According to DFT (r2SCAN), Y2Ge3 in Immm (remark: metallic, and in good metals electrons carry most of the heat) has a bulk over shear modulus of 1.55, a longitudinal sound speed of 4.96 km/s, a transverse sound speed of 2.92 km/s, a mean sound speed of 3.24 km/s, a Debye temperature of 345 K and a minimum lattice thermal conductivity of 0.77 W/(m K).

According to r²SCAN + SOC, free carriers (electrons) in K3B6O10Cl in R3m has a highest power factor over relaxation time (300 K) of 3.1 ×10¹⁰ W/(m K² s), a highest power factor over relaxation time (600 K) of 8.4 ×10¹⁰ W/(m K² s) and a highest power factor over relaxation time (900 K) of 15 ×10¹⁰ W/(m K² s).

According to hybrid DFT (HSE06), Ta3Pd2 in I4/mmm (+2% biaxial strain in the (001) plane) has a lowest optical phonon at the zone centre (negative if imaginary) of 96.97 cm⁻¹.

According to r²SCAN with HSE06 band edges, the Y3Si5–Ge(110) interface has an electron barrier of 0.54 eV and a hole barrier of 0.11 eV.

In the lab, InCsTe2 (I4/mcm) shows a band gap of 2.16 eV. At the G0W0 from HSE06 level, InCsTe2 in C2/c (structure from r2SCAN with the rVV10 vdW correction) shows a calculated band gap of 2.92 eV.

At the r²SCAN shifted to the HSE06 gap level, Pr5Si3N9 in Cmce shows a refractive index at 589 nm (along a) of 2.64, a refractive index at 589 nm (along b) of 2.75 and a refractive index at 589 nm (along c) of 2.66.

According to DFT (r2SCAN), ordered Ge0.5Si0.5S2 in I-4 has a calculated least direct gap of 2.97 eV.

At the r²SCAN with HSE06 band edges level, the point defect O_{Br} in BiSrO2Br in Cmcm (growth conditions most conducive to defect formation) shows a formation energy with Fermi level in mid gap of 1.41 eV.

According to DFT (r2SCAN), a (111)-oriented PtCoFe6 surface in Pm-3 has a surface energy of 2.26 J/m².

At the r²SCAN+rVV10 level, Bi2Zn2Ba2O in P6_3/mmc shows a mean phonon frequency of 133 cm-1, a Debye temperature of the mean phonon frequency of 255 K, a widest phonon gap of 160 cm-1, a zero point energy of 24.7 meV/atom and an isochoric specific heat at 298 K of 0.198 J/(g K).

At the DFT (r2SCAN) level, CaAl2As2O7 in R32 shows an energy above hull of 18 meV/atom, a cohesive energy of 5.41 eV/atom and a density of 3.41 g/cm³.

According to the study of adsorption in BEEF-vdW (on RPBE's structures), a (100)-oriented Zr3Sc2Ge4 surface in P2_1/c has a spread of the adsorption energy of CO over BEEF-vdW's ensemble of 0.20 eV.

According to DFT (r2SCAN), Al2MgSiN4 in I-42m has a mean phonon frequency (Mg) of 358 cm-1, a mean phonon frequency (Al) of 431 cm-1, a mean phonon frequency (Si) of 528 cm-1 and a mean phonon frequency (N) of 627 cm-1.

At the DFT (r2SCAN) level, Sc8SiAs3Te4 in R-3m shows an absorption of a small sphere in water (400 to 700 nm) of 13 μm²/μm³ and an absorption of a small sphere in water (700 to 1350 nm) of 6.9 μm²/μm³.

At the DFT (r2SCAN) level, ZnCu8Ca3 in R3m shows a states at the Fermi level per eV per atom of its element (Ca 3d) of 0.55, a states at the Fermi level per eV per atom of its element (Cu 3d) of 0.11 and a states at the Fermi level per eV per atom of its element (Zn 3d) of 0.004.

According to DFT (r2SCAN), SnSrF6 in R-3 has a volume of 19.9 Å³ per atom.

According to DFT (r2SCAN), Al2Cu3Zr3 in P-62m has a unscreened plasma energy of free electrons of 2.47 eV, a least unscreened plasma energy over polarisations of 1.81 eV, a lowest plasmon of 15.19 eV, a sunlight absorbed by an opaque piece of 45 %, a daylight through a 10 nm film of 23 % and a width of hyperbolic range of 0.00 eV.

According to hybrid DFT (HSE06), Al5La3O12 garnet has a net magnetic moment of 0.00 μB per atom.

At the r²SCAN+rVV10 level, CdKGeP2 in P-1 shows an electron density of states mass of 0.76 m_e, an effective density of conduction states at 300 K of 1.7e+19 per cm³, a distance to the next conduction band of 0.53 eV, a hole mass of 1.0 m_e, a hole density of states mass of 2.1 m_e and an effective density of valence states at 300 K of 7.8e+19 per cm³.

According to DFT (PBEsol), BAlPSb in Fmm2 has a density of states within about 0.4 eV of the Fermi level of 0.080 states/eV per atom and an energy relative to the P-4m2 order of -18.79 meV/atom.

According to DFT-LDA, SnRu2Ti in Fm-3m (using the ZrRu2Sn cell parameters) has a calculated band gap of 0.00 eV.

At the DFT (r2SCAN) level, the Sc3In–c-BN(110) interface shows an interface energy of 1.00 J/m².

At the r²SCAN+rVV10 level, HgBS in P-3m1 shows a volume of 17.4 Å³ per atom.

At the DFT (r2SCAN) level, TaLi7O6 in R3 shows a nearest neighbours (Li–O) of 1.86 Å and a nearest neighbours (Ta–O) of 1.98 Å.